First-principles data

1. hexagonal ZrWCrC [P-6m2]: SevenNet-l3i5 (machine-learned potential) conventional cell volume 113.0 Å³, number of atoms in the cell 8, volume per atom 14.12 Å³
2. tetragonal CuHg2AlS4 [I-42m]: HSE conventional cell volume (Z = 2) 353.4 Å³
3. orthorhombic Ba2ZnAs2 [Cmc21]: r2SCAN+rVV10 unit cell volume (20 atoms) 631.0 Å³
4. Ba4Bi2PN [Amm2]: r²SCAN conventional cell volume (Z = 2) 573.8 Å³, volume per atom 35.86 Å³
5. monoclinic Cd4TeSe2S [Cm]: HSE cell volume 947.4 Å³, number of formula units Z 4
6. C10H6Cl2N4 [P-1]: BEEF-vdW unit cell volume (44 atoms) 565.4 Å³, volume per atom 12.85 Å³
7. hexagonal HfTaAl3C4 [P-6m2]: PET-OMat-S (machine-learned potential) volume of the conventional unit cell 207.9 Å³, number of atoms in the cell 18, volume per atom 11.55 Å³
8. monoclinic niobium oxide diiodide [C2]: r2SCAN+rVV10 cell volume (16 atoms) 434.1 Å³